Simulation summary

Ir2VTiCa [#119]; DFT-r2SCAN; resistivity times mean free path along worst axis 16.4 ×10⁻¹⁶ Ω m²
Pd3Hf2Mg [#164]; DFT-r2SCAN; resistivity times mean free path along worst axis 14.1 ×10⁻¹⁶ Ω m²
Zr5Hf2Sc [#139]; DFT-r2SCAN; resistivity times mean free path along worst axis 8.30 ×10⁻¹⁶ Ω m²
PtIrNbTa [#47]; DFT-r2SCAN; resistivity times mean free path along worst axis 7.71 ×10⁻¹⁶ Ω m²